First-principles data

wurtz-stannite CdCu<sub>2</sub>SiS<sub>4</sub>, Cu 2p XPS peak, reference: copper, in space group 225 by r2SCAN => binding energy from the valence band top 932.32 eV, binding energy shift -0.38 eV, initial state part of the shift -1.54 eV, screening part of the shift 1.15 eV
ScBi<sub>3</sub>O<sub>7</sub> in C222<sub>1</sub>, No. 20 by r2SCAN => mean Bader charge (Bi) 2.13 e, mean Bader charge (Sc) 2.13 e, mean Bader charge (O) -1.22 e
ZnNiFe<sub>2</sub>C in P4/mmm, No. 123 by PET-OMat-S (machine-learned potential) => shear modulus (Hill average) 86.23 GPa, Young's modulus (Hill average) 224.9 GPa, elastic constant C11 388.9 GPa, elastic constant C12 123.7 GPa, elastic constant C13 89.96 GPa, elastic constant C33 343.1 GPa
C<sub>14</sub>H<sub>13</sub>CuN<sub>3</sub>OS in P-1, No. 2 by r2SCAN+rVV10 shifted to the HSE06 gap => refractive index at 589 nm (at 40° from b) 1.63, refractive index at 589 nm (at 17° from a) 2.02, refractive index at 589 nm (at 43° from c) 2.17
Pt<sub>8</sub>La<sub>2</sub>Sb in Amm2, No. 38 by r2SCAN => plasma frequency 3.31 eV, rms Fermi velocity 4.16 ×10⁵ m/s, resistivity times mean free path 20.2 ×10⁻¹⁶ Ω m², lowest plasma frequency 2.61 eV, highest plasma frequency 3.92 eV, resistivity times mean free path along best axis 14.8 ×10⁻¹⁶ Ω m²
GaBCH<sub>3</sub>F<sub>3</sub>(10-11) surface in P-3m1, No. 164 by r2SCAN+D4 (remark: perhaps lowered by a distortion) => surface energy 0.0 J/m2
Cr3MoSe8 in Pm, at 600 K by r2SCAN+rVV10 => cubic forces at classical thermal displacements percent of harmonic 21, four phonon percent of heat carrying phonons scattering 12, tunnelling percent of conductivity 1
Fe<sub>4</sub>CaO<sub>6</sub>(001) surface in Cmcm, No. 63, terminated by a half-occupied layer of O over Fe, from the bulk band edges by HSE06 => surface electron affinity 3.2 eV
SrRbPO<sub>4</sub> in Pnma, No. 62 by r2SCAN => mean Bader charge (Rb) 0.85 e, mean Bader charge (Sr) 1.69 e, mean Bader charge (P) 3.84 e, mean Bader charge (O) -1.60 e
ordered In<sub>0.25</sub>Ga<sub>0.75</sub>N in Cm, No. 8, substitutional vanadium impurity at the Ga site, site 2a at 0.5 0 0.5, in equilibrium with the phases into which the crystal would decompose by r2SCAN with HSE06 band edges => formation energy with Fermi level at valence band top (charge +2) -1.93 eV, formation energy with Fermi level at valence band top (charge +1) -0.68 eV, formation energy with Fermi level at valence band top (charge 0) 1.28 eV
PdTa2Ge2 in C2/m by PBEsol => volume 16 Å³/atom
Ga<sub>2</sub>ZnLa<sub>4</sub> in R-3m, No. 166 by r2SCAN => states at the Fermi level 0.92 per eV per atom
GaAuTi<sub>2</sub> in P4/mmm, No. 123 by r2SCAN => calculated band gap 0.0 eV
GaSr<sub>2</sub>Se<sub>4</sub> in P2<sub>1</sub>/c, No. 14 by PET-OMat-S (machine-learned potential) => shear modulus (Hill average) 14.79 GPa, Young's modulus (Hill average) 38.20 GPa, Poisson's ratio (Hill average) 0.292, longitudinal speed of sound in a polycrystal 3.283 km/s, transverse speed of sound in a polycrystal 1.780 km/s, elastic Debye temperature 193.6 K
ordered Zn<sub>0.5</sub>Cd<sub>0.5</sub>S<sub>0.25</sub>Se<sub>0.5</sub>Te<sub>0.25</sub> in Amm2, No. 38 by BEEF-vdW => volume 28 Å³/atom
ordered AgTe<sub>0.5</sub>Se<sub>0.25</sub>S<sub>1.25</sub> in Amm2, No. 38 by r2SCAN+rVV10 => absorption of a small sphere in water (400 to 700 nm) 12 μm²/μm³, absorption of a small sphere in water (700 to 1350 nm) 4.0 μm²/μm³
Y<sub>3</sub>CaSr<sub>3</sub>Se<sub>8</sub> in R-3m, No. 166 by r2SCAN+rVV10 => reflectance (450 nm) 19 %, reflectance (550 nm) 16 %, reflectance (633 nm) 14 %, reflectance (650 nm) 13 %
InSrCsBr<sub>6</sub> in P312, No. 149 by r2SCAN+rVV10 shifted to the HSE06 gap => refractive index at 589 nm (across c) 1.76, refractive index at 589 nm (along c) 1.74
Be4B in P4/nmm by r2SCAN => wavelength (dip in reflectance) 510 nm, reflectance (dip in reflectance) 35 %
FrTl(SeO4)2 in R-3 by r2SCAN shifted to the HSE06 gap => refractive index at 589 nm (across c) 1.79, refractive index at 589 nm (along c) 1.81
ordered Zr<sub>0.5</sub>Ti<sub>1.5</sub>Rh<sub>3</sub> in P2<sub>1</sub>/m, No. 11 by r2SCAN => formation energy -0.8 eV/atom
Nb<sub>3</sub>B<sub>4</sub>(101) [Immm]/hafnium dihydride (101) [I4/mmm] stack by r2SCAN+rVV10 => work of separation 3.56 J/m², shortest distance across 1.92 Å, contact potential 0.848 eV
BiO<sub>2</sub> in Pmc2<sub>1</sub>, No. 26 by HSE06 => calculated band gap 1.8 eV [experiment: BiO2 (monoclinic, C2/c): optical gap 2.0 eV (powder, UV-Vis diffuse reflectance)]
CrAlNa<sub>2</sub>F<sub>8</sub> in Cmmm, No. 65 by r2SCAN+U => electron density of states mass 11 m_e, effective density of conduction states at 300 K 8.9e+20 per cm³, distance to the next conduction band of its spin 0.78 eV, distance to the conduction bottom of the other spin 1.12 eV, hole density of states mass 23 m_e, effective density of valence states at 300 K 2.8e+21 per cm³